* TiPtS4 [P2/m]: PET-OMAD-S+D3(BJ) (machine-learned potential) unit cell volume (Z = 1) 101.3 Å³, volume per atom 16.89 Å³